Calculated properties

Q: What does r²SCAN give for the Te 3d core level of SnGe3Te4 (R3m) (reference: NiTe2, in space group 164)?
A: The binding energy EB (E_VBM = 0) is 573.09 eV, the core-level binding energy shift is 0.47 eV, the ΔBE (initial-state contribution) is 0.08 eV and the final-state contribution to the core-level shift is 0.40 eV.

Task: estimate the r2SCAN+U result for F 1s core electrons in F6 V1 Zr1 (Fm-3m).
Answer: binding energy EB (E_VBM = 0) 686.05 eV

Task: estimate the r²SCAN result for the Sr 3d core level of SrCu3Sn4O12 (Im-3) (reference: strontium, in space group 225).
Answer: binding energy EB (E_VBM = 0) 131.58 eV, core-level binding energy shift -2.62 eV, ΔBE (initial-state contribution) -4.11 eV and final-state contribution to the core-level shift 1.49 eV

Task: estimate the HSE result for Se 3d5/2 core electrons in ordered GeSe0.5S0.5 (P21/m).
Answer: binding energy EB (E_VBM = 0) 53.08 eV

Q: What does r²SCAN give for Cd 3d core electrons in wurtz-stannite Ag2CdGeS4 (reference: cadmium, in space group 194)?
A: The binding energy EB (E_VBM = 0) is 404.79 eV, the core-level binding energy shift is -0.41 eV, the ΔBE (initial-state contribution) is -1.49 eV and the final-state contribution to the core-level shift is 1.08 eV.

Q: What does HSE give for Ca 2p3/2 core electrons in beta-Ca2SiO4 (P21/c)?
A: The binding energy EB (E_VBM = 0) is 343.15 eV.

Task: estimate the r²SCAN result for the Se 3d core level of WMo3Se8 (P-6m2) (reference: 2H-NbSe2, in space group 194).
Answer: binding energy EB (E_VBM = 0) 54.04 eV, core-level binding energy shift 0.94 eV, ΔBE (initial-state contribution) 0.60 eV and final-state contribution to the core-level shift 0.34 eV

Q: What does HSE give for P 2p3/2 core electrons in chalcopyrite GaAs0.5P0.5?
A: The binding energy EB (E_VBM = 0) is 128.17 eV.

Task: estimate the r²SCAN result for Sn 3d core electrons in S2 Sn1 (R-3m) (reference: white tin, in space group 141).
Answer: binding energy EB (E_VBM = 0) 485.14 eV, core-level binding energy shift 0.24 eV, ΔBE (initial-state contribution) -0.73 eV and final-state contribution to the core-level shift 0.96 eV

Q: What does r²SCAN give for Zn 2p core electrons in B6 O12 S1 Zn4 (I-43m) (reference: zinc, in space group 194)?
A: The binding energy EB (E_VBM = 0) is 1019.70 eV, the core-level binding energy shift is -2.10 eV, the ΔBE (initial-state contribution) is -4.32 eV and the final-state contribution to the core-level shift is 2.23 eV.

Task: estimate the r²SCAN result for Se 3d core electrons in Se9 V2 (C2/c) (reference: 2H-NbSe2, in space group 194).
Answer: binding energy EB (E_VBM = 0) 54.10 eV, core-level binding energy shift 1.00 eV, ΔBE (initial-state contribution) 0.69 eV and final-state contribution to the core-level shift 0.31 eV

Q: What does HSE give for O 1s core electrons in palmierite-type Ba3Nb2O8?
A: The binding energy EB (E_VBM = 0) is 526.00 eV.